{"formula": "orthorhombic CaY2O4", "sg": "#62", "xc": "DFT-r2SCAN", "entropy of lattice vibrations at 50 K [J/(mol K)]": 7.7, "entropy of lattice vibrations at 100 K [J/(mol K)]": 35.0, "entropy of lattice vibrations at 200 K [J/(mol K)]": 98.0, "entropy of lattice vibrations at 298 K [J/(mol K)]": 151.2, "entropy of lattice vibrations at 600 K [J/(mol K)]": 261.1, "entropy of lattice vibrations at 1000 K [J/(mol K)]": 347.2}
{"formula": "trigonal Ba3CaIr2O9", "sg": "#164", "xc": "DFT-r2SCAN", "entropy of lattice vibrations at 50 K [J/(mol K)]": 32, "entropy of lattice vibrations at 100 K [J/(mol K)]": 110, "entropy of lattice vibrations at 200 K [J/(mol K)]": 253, "entropy of lattice vibrations at 298 K [J/(mol K)]": 366, "entropy of lattice vibrations at 600 K [J/(mol K)]": 600, "entropy of lattice vibrations at 1000 K [J/(mol K)]": 784}
{"formula": "orthorhombic MnAlGe", "sg": "#62", "xc": "DFT-r2SCAN", "entropy of lattice vibrations at 50 K [J/(mol K)]": 5.7, "entropy of lattice vibrations at 100 K [J/(mol K)]": 25.2, "entropy of lattice vibrations at 200 K [J/(mol K)]": 62.4, "entropy of lattice vibrations at 298 K [J/(mol K)]": 88.8, "entropy of lattice vibrations at 600 K [J/(mol K)]": 138.9, "entropy of lattice vibrations at 1000 K [J/(mol K)]": 176.7}
{"formula": "tetragonal TbCo2B2", "sg": "#139", "xc": "DFT-r2SCAN", "entropy of lattice vibrations at 50 K [J/(mol K)]": 6.5, "entropy of lattice vibrations at 100 K [J/(mol K)]": 26.0, "entropy of lattice vibrations at 200 K [J/(mol K)]": 67.0, "entropy of lattice vibrations at 298 K [J/(mol K)]": 102.0, "entropy of lattice vibrations at 600 K [J/(mol K)]": 177.5, "entropy of lattice vibrations at 1000 K [J/(mol K)]": 238.5}